Computed values

At the r2SCAN level, ZrNbSb (#139) shows a unit cell volume (12 atoms) of 254.4 Å³.
At the SevenNet-l3i5 (machine-learned potential) level, PNbS4 (#82) shows a unit cell volume (Z = 2) of 334.3 Å³.